When TaWSeS3 (Pm) is calculated with r2SCAN+rVV10, the energy above the ground-state hull is 13 meV atom⁻¹, the cohesive energy (E_coh) is 5.76 eV per atom, the N(E_F) is 0.34 per eV per atom, the band value of the electronic specific heat coefficient is 4.86 mJ/(mol K²), the crystallographic density D_x is 7.70 g/cc and the heat of formation with spin-orbit effects included is -0.974 eV per atom.
When L10 PtCd is calculated with r²SCAN, the energy above the ground-state hull is 0.0 meV atom⁻¹, the cohesive energy (E_coh) is 3.78 eV per atom, the N(E_F) is 0.26 per eV per atom, the band value of the electronic specific heat coefficient is 1.20 mJ/(mol K²), the crystallographic density D_x is 15 g/cc and the heat of formation with spin-orbit effects included is -0.364 eV per atom.
When La2Rh4P3 (I-4m2) is calculated with r²SCAN, the energy above the ground-state hull is 9 meV atom⁻¹, the cohesive energy (E_coh) is 5.66 eV per atom, the N(E_F) is 0.28 per eV per atom, the band value of the electronic specific heat coefficient is 6.03 mJ/(mol K²) and the crystallographic density D_x is 8.05 g/cc.
When LaAuZn2Si (Imm2) is calculated with r²SCAN, the energy above the ground-state hull is 20 meV atom⁻¹, the cohesive energy (E_coh) is 3.59 eV per atom, the N(E_F) is 0.34 per eV per atom, the band value of the electronic specific heat coefficient is 3.95 mJ/(mol K²), the crystallographic density D_x is 8.48 g/cc and the heat of formation with spin-orbit effects included is -0.613 eV per atom.
We ran r²SCAN on Ti3Te (P2_1/m) and found that its energy above the ground-state hull is 67 meV atom⁻¹, its cohesive energy (E_coh) is 4.46 eV per atom, its N(E_F) is 0.63 per eV per atom, its band value of the electronic specific heat coefficient is 5.92 mJ/(mol K²), its crystallographic density D_x is 6.02 g/cc and its heat of formation with spin-orbit effects included is -0.371 eV per atom.
We ran r²SCAN on TbMn4Al8 (I4/mmm) and found that its energy above the ground-state hull is 0.0 meV atom⁻¹, its N(E_F) is 0.30 per eV per atom, its band value of the electronic specific heat coefficient is 9.2 mJ/(mol K²), its crystallographic density D_x is 4.90 g/cc and its net moment of the non-4f electrons is 0.00 μB per formula unit.
When CaFe2Si2B (P4/mmm) is calculated with r²SCAN, the energy above the ground-state hull is 100 meV atom⁻¹, the cohesive energy (E_coh) is 4.79 eV per atom, the N(E_F) is 0.32 per eV per atom, the band value of the electronic specific heat coefficient is 4.50 mJ/(mol K²) and the crystallographic density D_x is 4.40 g/cc.
We ran r²SCAN on Zr2Ti5Ni2Zn (P4/mbm) and found that its energy above the ground-state hull is 39 meV atom⁻¹, its cohesive energy (E_coh) is 4.76 eV per atom, its N(E_F) is 0.98 per eV per atom, its band value of the electronic specific heat coefficient is 23.1 mJ/(mol K²) and its crystallographic density D_x is 5.96 g/cc.
We ran r²SCAN on ZrNiP (P6_3/mmc) and found that its energy above the ground-state hull is 0.0 meV atom⁻¹, its cohesive energy (E_coh) is 5.83 eV per atom, its N(E_F) is 0.56 per eV per atom, its band value of the electronic specific heat coefficient is 3.96 mJ/(mol K²) and its crystallographic density D_x is 6.80 g/cc.
When MnPt5 (Cmmm) is calculated with r²SCAN, the energy above the ground-state hull is 0.0 meV atom⁻¹, the cohesive energy (E_coh) is 5.63 eV per atom, the N(E_F) is 0.77 per eV per atom, the band value of the electronic specific heat coefficient is 10.86 mJ/(mol K²), the crystallographic density D_x is 18.89 g/cc and the heat of formation with spin-orbit effects included is -0.341 eV per atom.
We ran r²SCAN on TaAl2 (Pnma) and found that its energy above the ground-state hull is 40 meV atom⁻¹, its cohesive energy (E_coh) is 5.36 eV per atom, its N(E_F) is 0.42 per eV per atom, its band value of the electronic specific heat coefficient is 2.97 mJ/(mol K²), its crystallographic density D_x is 8.13 g/cc and its heat of formation with spin-orbit effects included is -0.315 eV per atom.
When V2RhC (P6_3/mmc) is calculated with r²SCAN, the energy above the ground-state hull is 14 meV atom⁻¹, the cohesive energy (E_coh) is 6.15 eV per atom, the N(E_F) is 0.77 per eV per atom, the band value of the electronic specific heat coefficient is 7.24 mJ/(mol K²) and the crystallographic density D_x is 7.92 g/cc.
When MgGa3Al2 (Cmmm) is calculated with r²SCAN, the energy above the ground-state hull is 104 meV atom⁻¹, the cohesive energy (E_coh) is 2.88 eV per atom, the N(E_F) is 0.36 per eV per atom, the band value of the electronic specific heat coefficient is 5.04 mJ/(mol K²) and the crystallographic density D_x is 4.62 g/cc.
When PtAu (Cmmm) is calculated with r²SCAN, the energy above the ground-state hull is 37 meV atom⁻¹, the cohesive energy (E_coh) is 4.51 eV per atom, the N(E_F) is 0.53 per eV per atom, the band value of the electronic specific heat coefficient is 2.48 mJ/(mol K²), the crystallographic density D_x is 19.74 g/cc and the heat of formation with spin-orbit effects included is 0.035 eV per atom.
We ran r²SCAN on SrCuZn3 (Cmcm) and found that its energy above the ground-state hull is 43 meV atom⁻¹, its cohesive energy (E_coh) is 2.20 eV per atom, its N(E_F) is 0.52 per eV per atom, its band value of the electronic specific heat coefficient is 6.15 mJ/(mol K²) and its crystallographic density D_x is 5.94 g/cc.
We ran r²SCAN on Nb4ZnC3 (P6_3/mmc) and found that its energy above the ground-state hull is 42 meV atom⁻¹, its cohesive energy (E_coh) is 6.83 eV per atom, its N(E_F) is 0.16 per eV per atom, its band value of the electronic specific heat coefficient is 2.96 mJ/(mol K²) and its crystallographic density D_x is 7.63 g/cc.